When CaF4Zn [I4/mcm] is calculated with r2SCAN, the conventional cell volume (Z = 4) is 299.5 Å³.

When CaN4ScZr2 [Imma] is calculated with r2SCAN, the conventional cell volume (32 atoms) is 397.1 Å³.

We ran HSE06 on AgCu4Ni5Sn2 [Cm] and found that its conventional cell volume (24 atoms) is 314.4 Å³.

When UOF4 [R3m] is calculated with r2SCAN+rVV10, the conventional cell volume (hexagonal axes, 54 atoms) is 851.6 Å³.

We ran PET-OMAD-S (machine-learned potential) on B11 AgZr and found that its conventional cell volume is 77.43 Å³ and its number of atoms in the cell is 4.

We ran revPBE+D3 on A15 SnV3 and found that its conventional cell volume (8 atoms) is 114.9 Å³.

When Ba2O8Ru3 [C2/m] is calculated with PBEsol, the conventional cell volume (26 atoms) is 377.9 Å³.

When Ge5SSe2Te2 [R3m] is calculated with PET-OMAD-S (machine-learned potential), the conventional cell volume (hexagonal axes) is 692.1 Å³ and the number of formula units Z is 3.

When NpO6Y2 [Immm] is calculated with r2SCAN+U, the conventional cell volume is 224.8 Å³ and the number of atoms in the cell is 18.

We ran r2SCAN+rVV10 on AuCsSn14Te14 [I4/m] and found that its conventional cell volume is 1906 Å³ and its number of atoms in the cell is 60.

We ran r2SCAN on Mg16PtZn12 [Cm] and found that its conventional cell volume is 1031 Å³, its number of formula units Z is 2 and its volume per atom is 17.78 Å³.

We ran MACE-MPA-0 (machine-learned potential) on GeMg2O6Sn [R3] and found that its conventional cell volume (hexagonal axes) is 327.1 Å³ and its number of formula units Z is 3.

We ran optB86b-vdW on TaVW2 [Imm2] and found that its conventional cell volume is 125.5 Å³ and its number of atoms in the cell is 8.

We ran rVV10 on Se3TaTeW [P3m1] and found that its conventional cell volume is 140.6 Å³ and its number of atoms in the cell is 6.

We ran MACE-MPA-0 (machine-learned potential) on AsMn [Pnma] and found that its conventional cell volume (Z = 4) is 117.0 Å³.

When CeN5Zr4 [R-3m] is calculated with r2SCAN, the conventional cell volume (hexagonal axes, Z = 3) is 381.6 Å³.

We ran r2SCAN on wolframite InTaO4 [P2/c] and found that its conventional cell volume is 145.1 Å³ and its number of atoms in the cell is 12.

We ran HSE06 on Li3Tl [Fm-3m] and found that its conventional cell volume is 294.8 Å³ and its number of formula units Z is 4.

When Ag3PdZn4 [P4/mmm] is calculated with PBEsol, the conventional cell volume is 118.5 Å³, the number of formula units Z is 1 and the volume per atom is 14.81 Å³.

We ran AM05 on stannite Cu2MnSnS4 [I-42m] and found that its conventional cell volume (Z = 2) is 317.8 Å³.

We ran PBE on Ge4HfNiZr [Cmcm] and found that its conventional cell volume (28 atoms) is 478.8 Å³.

We ran r2SCAN+rVV10 on SbSiZr [P4/nmm] and found that its conventional cell volume (6 atoms) is 121.2 Å³.

When Hf3Ti3Sn [P63/m] is calculated with r2SCAN, the conventional cell volume (Z = 2) is 279.4 Å³.

We ran HSE06 on LiLuO2 [R-3m] and found that its conventional cell volume (hexagonal axes) is 139.1 Å³, its number of formula units Z is 3 and its volume per atom is 11.59 Å³.

We ran HISS on CaLa2Pd3 [P4/mmm] and found that its conventional cell volume (6 atoms) is 146.5 Å³ and its volume per atom is 24.42 Å³.

When ordered Mg0.25Cd0.75Te0.5S0.5 [Fmm2] is calculated with r2SCAN, the conventional cell volume is 941.5 Å³ and the number of atoms in the cell is 32.

When GeSb4Se7 [P-3m1] is calculated with r2SCAN+rVV10, the conventional cell volume is 315.2 Å³ and the number of formula units Z is 1.

When AgSbSe [Pnma] is calculated with PET-OMAD-S (machine-learned potential), the conventional cell volume is 340.8 Å³ and the number of formula units Z is 4.

When W-phase MgYZn2 is calculated with PET-MAD-S 1.6 (machine-learned potential), the conventional cell volume (Z = 4) is 314.9 Å³.

When Ga4GePb4S12 [P-421c] is calculated with SCAN, the conventional cell volume is 1008 Å³, the number of formula units Z is 2 and the volume per atom is 24.01 Å³.

When orthorhombic BCr is calculated with vdW-DF-cx, the conventional cell volume is 65.76 Å³ and the number of formula units Z is 4.

We ran PBEsol on In3Se2 [Fdd2] and found that its conventional cell volume is 1002 Å³ and its number of atoms in the cell is 40.